Simulation summary

ZrCa<sub>2</sub>F<sub>8</sub> (I-42m) by r2SCAN shifted to the HSE06 gap -> threshold energy for direct absorption of 1 per micrometer 9.00 eV, calculated energy difference ΔE (absorption onset minus band gap) 0.10 eV, threshold energy for direct absorption of 10 per micrometer 9.36 eV, α<sub>dir</sub>(589 nm) 0.00 per μm, limiting efficiency of a 0.5-micrometre-thick solar cell based on the direct absorption spectrum 0.0 %
HgKBrF<sub>2</sub> (P2<sub>1</sub>/m) by r2SCAN+rVV10 shifted to the HSE06 gap -> threshold energy for direct absorption of 1 per micrometer 3.95 eV, calculated energy difference ΔE (absorption onset minus band gap) 0.26 eV, threshold energy for direct absorption of 10 per micrometer 4.62 eV, α<sub>dir</sub>(589 nm) 0.00 per μm, limiting efficiency of a 0.5-micrometre-thick solar cell based on the direct absorption spectrum 0.1 %
C<sub>18</sub>H<sub>13</sub>Cl<sub>2</sub>N<sub>3</sub>OS (P-1) by r2SCAN+rVV10 shifted to the HSE06 gap -> threshold energy for direct absorption of 1 per micrometer 3.66 eV, calculated energy difference ΔE (absorption onset minus band gap) 0.01 eV, threshold energy for direct absorption of 10 per micrometer 3.66 eV, α<sub>dir</sub>(589 nm) 0.00 per μm, limiting efficiency of a 0.5-micrometre-thick solar cell based on the direct absorption spectrum 0.6 %
Pb4ScTa3O13 (R3m) by r2SCAN shifted to the HSE06 gap -> threshold energy for direct absorption of 1 per micrometer 3.28 eV, calculated energy difference ΔE (absorption onset minus band gap) 0.59 eV, threshold energy for direct absorption of 10 per micrometer 4.23 eV, α<sub>dir</sub>(589 nm) 0.00 per μm, limiting efficiency of a 0.5-micrometre-thick solar cell based on the direct absorption spectrum 1.8 %
TaBiRa<sub>2</sub>O<sub>6</sub> (R-3) by r2SCAN shifted to the HSE06 gap+SOC -> threshold energy for direct absorption of 1 per micrometer 3.07 eV, calculated energy difference ΔE (absorption onset minus band gap) 0.00 eV, threshold energy for direct absorption of 10 per micrometer 3.61 eV, α<sub>dir</sub>(589 nm) 0.00 per μm, limiting efficiency of a 0.5-micrometre-thick solar cell based on the direct absorption spectrum 3.6 %
Ta<sub>3</sub>Sr<sub>2</sub>KO<sub>10</sub> (P4/mmm) by r2SCAN shifted to the HSE06 gap -> threshold energy for direct absorption of 1 per micrometer 4.79 eV, calculated energy difference ΔE (absorption onset minus band gap) 1.23 eV, threshold energy for direct absorption of 10 per micrometer 5.66 eV, α<sub>dir</sub>(589 nm) 0.00 per μm, limiting efficiency of a 0.5-micrometre-thick solar cell based on the direct absorption spectrum 0.0 %
GaSeF (Pnnm) by r2SCAN+rVV10 shifted to the HSE06 gap -> threshold energy for direct absorption of 1 per micrometer 3.84 eV, calculated energy difference ΔE (absorption onset minus band gap) 0.11 eV, threshold energy for direct absorption of 10 per micrometer 4.44 eV, α<sub>dir</sub>(589 nm) 0.00 per μm, limiting efficiency of a 0.5-micrometre-thick solar cell based on the direct absorption spectrum 0.3 %
C<sub>12</sub>H<sub>18</sub>Br<sub>2</sub> (P2<sub>1</sub>/c) by r2SCAN+rVV10 shifted to the HSE06 gap -> threshold energy for direct absorption of 1 per micrometer 5.71 eV, calculated energy difference ΔE (absorption onset minus band gap) 0.04 eV, threshold energy for direct absorption of 10 per micrometer 6.14 eV, α<sub>dir</sub>(589 nm) 0.00 per μm, limiting efficiency of a 0.5-micrometre-thick solar cell based on the direct absorption spectrum 0.0 %
GaCu<sub>2</sub>PrSr<sub>2</sub>O<sub>7</sub> (Ima2) by r2SCAN shifted to the HSE06 gap (remark: 4f levels left out) -> threshold energy for direct absorption of 1 per micrometer 3.22 eV, calculated energy difference ΔE (absorption onset minus band gap) 0.54 eV, threshold energy for direct absorption of 10 per micrometer 3.45 eV, α<sub>dir</sub>(589 nm) 0.00 per μm, limiting efficiency of a 0.5-micrometre-thick solar cell based on the direct absorption spectrum 2.2 %
WLa<sub>2</sub>O<sub>6</sub> (P2/c) by r2SCAN shifted to the HSE06 gap -> threshold energy for direct absorption of 1 per micrometer 4.81 eV, calculated energy difference ΔE (absorption onset minus band gap) 0.09 eV, threshold energy for direct absorption of 10 per micrometer 5.01 eV, α<sub>dir</sub>(589 nm) 0.00 per μm, limiting efficiency of a 0.5-micrometre-thick solar cell based on the direct absorption spectrum 0.0 %
C<sub>3</sub>H<sub>5</sub>LiO<sub>2</sub> (P2<sub>1</sub>/c) by r2SCAN+rVV10 shifted to the HSE06 gap -> threshold energy for direct absorption of 1 per micrometer 7.15 eV, calculated energy difference ΔE (absorption onset minus band gap) 0.08 eV, threshold energy for direct absorption of 10 per micrometer 7.34 eV, α<sub>dir</sub>(589 nm) 0.00 per μm, limiting efficiency of a 0.5-micrometre-thick solar cell based on the direct absorption spectrum 0.0 %
RbCr3O5 (C2/m) by r2SCAN+U shifted to the HSE06 gap -> threshold energy for direct absorption of 1 per micrometer 4.48 eV, calculated energy difference ΔE (absorption onset minus band gap) 0.49 eV, threshold energy for direct absorption of 10 per micrometer 4.75 eV, α<sub>dir</sub>(589 nm) 0.00 per μm, limiting efficiency of a 0.5-micrometre-thick solar cell based on the direct absorption spectrum 0.0 %
C<sub>16</sub>H<sub>20</sub>FeN<sub>14</sub>S<sub>2</sub> (P-1) by r2SCAN+rVV10 shifted to the HSE06 gap -> threshold energy for direct absorption of 1 per micrometer 4.11 eV, calculated energy difference ΔE (absorption onset minus band gap) 0.02 eV, threshold energy for direct absorption of 10 per micrometer 4.31 eV, α<sub>dir</sub>(589 nm) 0.00 per μm, limiting efficiency of a 0.5-micrometre-thick solar cell based on the direct absorption spectrum 0.0 %
Dy<sub>3</sub>Se<sub>4</sub>O<sub>12</sub>F (P6<sub>3</sub>mc) by r2SCAN shifted to the HSE06 gap (remark: 4f levels left out) -> threshold energy for direct absorption of 1 per micrometer 5.80 eV, calculated energy difference ΔE (absorption onset minus band gap) 0.32 eV, threshold energy for direct absorption of 10 per micrometer 6.00 eV, α<sub>dir</sub>(589 nm) 0.00 per μm, limiting efficiency of a 0.5-micrometre-thick solar cell based on the direct absorption spectrum 0.0 %
PaLuO<sub>4</sub> (P4/mmm) by r2SCAN shifted to the HSE06 gap -> threshold energy for direct absorption of 1 per micrometer 4.77 eV, calculated energy difference ΔE (absorption onset minus band gap) 0.82 eV, threshold energy for direct absorption of 10 per micrometer 5.23 eV, α<sub>dir</sub>(589 nm) 0.00 per μm, limiting efficiency of a 0.5-micrometre-thick solar cell based on the direct absorption spectrum 0.0 %
SnTl<sub>2</sub>ClF<sub>5</sub> (I4mm) by r2SCAN+rVV10 shifted to the HSE06 gap -> threshold energy for direct absorption of 1 per micrometer 5.26 eV, calculated energy difference ΔE (absorption onset minus band gap) 0.34 eV, threshold energy for direct absorption of 10 per micrometer 5.51 eV, α<sub>dir</sub>(589 nm) 0.00 per μm, limiting efficiency of a 0.5-micrometre-thick solar cell based on the direct absorption spectrum 0.0 %
CrAgO<sub>3</sub>F (C2/m) by r2SCAN shifted to the HSE06 gap -> threshold energy for direct absorption of 1 per micrometer 2.86 eV, calculated energy difference ΔE (absorption onset minus band gap) 0.08 eV, threshold energy for direct absorption of 10 per micrometer 3.25 eV, α<sub>dir</sub>(589 nm) 0.00 per μm, limiting efficiency of a 0.5-micrometre-thick solar cell based on the direct absorption spectrum 5.9 %
C4H6AgN3O5 (Pnma) by r2SCAN+rVV10 shifted to the HSE06 gap -> threshold energy for direct absorption of 1 per micrometer 4.48 eV, calculated energy difference ΔE (absorption onset minus band gap) 0.27 eV, threshold energy for direct absorption of 10 per micrometer 5.37 eV, α<sub>dir</sub>(589 nm) 0.00 per μm, limiting efficiency of a 0.5-micrometre-thick solar cell based on the direct absorption spectrum 0.0 %
Y<sub>2</sub>Na<sub>2</sub>B<sub>2</sub>TeO<sub>10</sub> (P2<sub>1</sub>/c) by r2SCAN shifted to the HSE06 gap -> threshold energy for direct absorption of 1 per micrometer 5.46 eV, calculated energy difference ΔE (absorption onset minus band gap) 0.42 eV, threshold energy for direct absorption of 10 per micrometer 5.91 eV, α<sub>dir</sub>(589 nm) 0.00 per μm, limiting efficiency of a 0.5-micrometre-thick solar cell based on the direct absorption spectrum 0.0 %
MnCrVO4 (Imma) by r2SCAN+U shifted to the HSE06 gap -> threshold energy for direct absorption of 1 per micrometer 2.93 eV, calculated energy difference ΔE (absorption onset minus band gap) 0.30 eV, threshold energy for direct absorption of 10 per micrometer 3.00 eV, α<sub>dir</sub>(589 nm) 0.00 per μm, limiting efficiency of a 0.5-micrometre-thick solar cell based on the direct absorption spectrum 4.5 %
glaserite-type Rb3Lu(PO4)2 by r2SCAN shifted to the HSE06 gap -> threshold energy for direct absorption of 1 per micrometer 7.54 eV, calculated energy difference ΔE (absorption onset minus band gap) 0.99 eV, threshold energy for direct absorption of 10 per micrometer 7.92 eV, α<sub>dir</sub>(589 nm) 0.00 per μm, limiting efficiency of a 0.5-micrometre-thick solar cell based on the direct absorption spectrum 0.0 %
NaKRb<sub>2</sub>I<sub>4</sub> (P2/m) by r2SCAN shifted to the HSE06 gap+SOC -> threshold energy for direct absorption of 1 per micrometer 4.49 eV, calculated energy difference ΔE (absorption onset minus band gap) 0.03 eV, threshold energy for direct absorption of 10 per micrometer 5.61 eV, α<sub>dir</sub>(589 nm) 0.00 per μm, limiting efficiency of a 0.5-micrometre-thick solar cell based on the direct absorption spectrum 0.0 %
NH<sub>4</sub>La(C<sub>2</sub>O<sub>4</sub>)<sub>2</sub> (P2<sub>1</sub>/c) by r2SCAN+rVV10 shifted to the HSE06 gap -> threshold energy for direct absorption of 1 per micrometer 5.14 eV, calculated energy difference ΔE (absorption onset minus band gap) 0.27 eV, threshold energy for direct absorption of 10 per micrometer 6.10 eV, α<sub>dir</sub>(589 nm) 0.00 per μm, limiting efficiency of a 0.5-micrometre-thick solar cell based on the direct absorption spectrum 0.0 %
(N2H5)2(C2N8) (P-1) by r2SCAN+rVV10 shifted to the HSE06 gap -> threshold energy for direct absorption of 1 per micrometer 5.50 eV, calculated energy difference ΔE (absorption onset minus band gap) 0.00 eV, threshold energy for direct absorption of 10 per micrometer 5.57 eV, α<sub>dir</sub>(589 nm) 0.00 per μm, limiting efficiency of a 0.5-micrometre-thick solar cell based on the direct absorption spectrum 0.0 %
Zn<sub>4</sub>Li<sub>10</sub>O<sub>9</sub> (P4<sub>2</sub>/nmc) by r2SCAN shifted to the HSE06 gap -> threshold energy for direct absorption of 1 per micrometer 4.16 eV, calculated energy difference ΔE (absorption onset minus band gap) 0.03 eV, threshold energy for direct absorption of 10 per micrometer 4.81 eV, α<sub>dir</sub>(589 nm) 0.00 per μm, limiting efficiency of a 0.5-micrometre-thick solar cell based on the direct absorption spectrum 0.0 %
CdCa<sub>5</sub>O<sub>6</sub> (C2/m) by r2SCAN shifted to the HSE06 gap -> threshold energy for direct absorption of 1 per micrometer 4.91 eV, calculated energy difference ΔE (absorption onset minus band gap) 0.16 eV, threshold energy for direct absorption of 10 per micrometer 5.52 eV, α<sub>dir</sub>(589 nm) 0.00 per μm, limiting efficiency of a 0.5-micrometre-thick solar cell based on the direct absorption spectrum 0.0 %
Al<sub>2</sub>BeS<sub>4</sub> (I-42m) by r2SCAN shifted to the HSE06 gap -> threshold energy for direct absorption of 1 per micrometer 4.68 eV, calculated energy difference ΔE (absorption onset minus band gap) 0.68 eV, threshold energy for direct absorption of 10 per micrometer 5.38 eV, α<sub>dir</sub>(589 nm) 0.00 per μm, limiting efficiency of a 0.5-micrometre-thick solar cell based on the direct absorption spectrum 0.0 %
V<sub>3</sub>TlO<sub>8</sub> (P2<sub>1</sub>/m) by r2SCAN shifted to the HSE06 gap -> threshold energy for direct absorption of 1 per micrometer 3.27 eV, calculated energy difference ΔE (absorption onset minus band gap) 0.41 eV, threshold energy for direct absorption of 10 per micrometer 3.49 eV, α<sub>dir</sub>(589 nm) 0.00 per μm, limiting efficiency of a 0.5-micrometre-thick solar cell based on the direct absorption spectrum 2.7 %
LiCuAl2S4 (I-4) by r2SCAN shifted to the HSE06 gap -> threshold energy for direct absorption of 1 per micrometer 3.93 eV, calculated energy difference ΔE (absorption onset minus band gap) 0.30 eV, threshold energy for direct absorption of 10 per micrometer 4.41 eV, α<sub>dir</sub>(589 nm) 0.00 per μm, limiting efficiency of a 0.5-micrometre-thick solar cell based on the direct absorption spectrum 0.2 %
UPbO<sub>4</sub> (Pbcm) by r2SCAN shifted to the HSE06 gap -> threshold energy for direct absorption of 1 per micrometer 3.82 eV, calculated energy difference ΔE (absorption onset minus band gap) 0.68 eV, threshold energy for direct absorption of 10 per micrometer 4.33 eV, α<sub>dir</sub>(589 nm) 0.00 per μm, limiting efficiency of a 0.5-micrometre-thick solar cell based on the direct absorption spectrum 0.8 %
AcNa<sub>2</sub>KBr<sub>6</sub> (R3) by r2SCAN+rVV10 shifted to the HSE06 gap -> threshold energy for direct absorption of 1 per micrometer 5.74 eV, calculated energy difference ΔE (absorption onset minus band gap) 0.03 eV, threshold energy for direct absorption of 10 per micrometer 6.21 eV, α<sub>dir</sub>(589 nm) 0.00 per μm, limiting efficiency of a 0.5-micrometre-thick solar cell based on the direct absorption spectrum 0.0 %
YbRbO<sub>2</sub> (R-3m) by r2SCAN shifted to the HSE06 gap -> threshold energy for direct absorption of 1 per micrometer 5.05 eV, calculated energy difference ΔE (absorption onset minus band gap) 0.46 eV, threshold energy for direct absorption of 10 per micrometer 5.12 eV, α<sub>dir</sub>(589 nm) 0.00 per μm, limiting efficiency of a 0.5-micrometre-thick solar cell based on the direct absorption spectrum 0.0 %